Calculated properties

Calculations on electrons in monoclinic Cd₂As₃I in C2/c with HSE06+SOC yield a maximum PF/τ at 300 K with a Seebeck coefficient of at least 100 μV/K in magnitude of 4.8 ×10¹⁰ W/(m K² s) and a maximum PF/τ at 600 K with a Seebeck coefficient of at least 100 μV/K in magnitude of 18 ×10¹⁰ W/(m K² s).

Calculations on monoclinic antimony arsenide (SbAs) in C2/m with r²SCAN+rVV10 yield a Sb 5s partial density of states at the Fermi level per eV per Sb atom of 0.008, a Sb 5p partial density of states at the Fermi level per eV per Sb atom of 0.044, an As 4s partial density of states at the Fermi level per eV per As atom of 0.005 and an As 4p partial density of states at the Fermi level per eV per As atom of 0.030.